Calculated properties

Within r2SCAN+rVV10, MgCl2·12H2O (space group #14) is found to have a n(O 2p) per atom summed over filled states of 5.1, a normalized first moment of the occupied O 2p projected density of states about the VBM of -2.88 eV, a n(H 1s) per atom summed over filled states of 0.4, a normalized first moment of the occupied H 1s projected density of states about the VBM of -5.90 eV, a n(Cl 3p) per atom summed over filled states of 5.6 and a normalized first moment of the occupied Cl 3p projected density of states about the VBM of -0.24 eV.

Within r²SCAN, Y2Pt4GaSn3 (space group P-4m2) is found to have a n(Y 4d) per atom summed over filled states of 2.0, an occupied Y 4d band center relative to the Fermi level of -2.41 eV, a n(Pt 5d) per atom summed over filled states of 9.1, an occupied Pt 5d band center relative to the Fermi level of -3.71 eV, a n(Ga 4s) per atom summed over filled states of 1.2 and an occupied Ga 4s band center relative to the Fermi level of -6.92 eV.

Y2Co(SO4)2(TeO3)2 (space group #2) was studied in r2SCAN+U, where its n(Y 4d) per atom summed over filled states equals 1.1, its normalized first moment of the occupied Y 4d projected density of states about the VBM equals -4.15 eV, its n(Co 3d) per atom summed over filled states equals 7.2, its normalized first moment of the occupied Co 3d projected density of states about the VBM equals -2.29 eV, its n(Te 5s) per atom summed over filled states equals 1.3 and its normalized first moment of the occupied Te 5s projected density of states about the VBM equals -8.46 eV.

Within r²SCAN, WC-type HfS (space group #187) is found to have a n(Hf 5d) per atom summed over filled states of 3.2, a n(S 3p) per atom summed over filled states of 4.5 and an occupied S 3p band center relative to the Fermi level of -5.99 eV.

Within r2SCAN+rVV10, TlInPaBr6 (space group #163) is found to have a n(Pa 6d) per atom summed over filled states of 2.2, a n(Pa 5f) per atom summed over filled states of 1.8, a normalized first moment of the occupied Pa 5f projected density of states about the VBM of -1.23 eV, a n(Br 4p) per atom summed over filled states of 5.3 and a normalized first moment of the occupied Br 4p projected density of states about the VBM of -3.45 eV.

C14H17N3O2 (space group C2) was studied in r2SCAN+rVV10, where its n(N 2p) per atom summed over filled states equals 3.0 and its normalized first moment of the occupied N 2p projected density of states about the VBM equals -5.62 eV.

Within r²SCAN, Ti2Ta3Nb2 (space group #12) is found to have a n(Ti 3d) per atom summed over filled states of 2.8, an occupied Ti 3d band center relative to the Fermi level of -1.29 eV, a n(Ta 5d) per atom summed over filled states of 4.1, an occupied Ta 5d band center relative to the Fermi level of -1.63 eV, a n(Nb 4d) per atom summed over filled states of 4.4 and an occupied Nb 4d band center relative to the Fermi level of -1.65 eV.

Ba2ZnP2 (space group Ibam) was studied in r2SCAN+rVV10, where its n(Ba 5p) per atom summed over filled states equals 6.0, its normalized first moment of the occupied Ba 5p projected density of states about the VBM equals -13.27 eV, its n(Zn 3d) per atom summed over filled states equals 10, its normalized first moment of the occupied Zn 3d projected density of states about the VBM equals -6.91 eV, its n(P 3p) per atom summed over filled states equals 4.9 and its normalized first moment of the occupied P 3p projected density of states about the VBM equals -1.62 eV.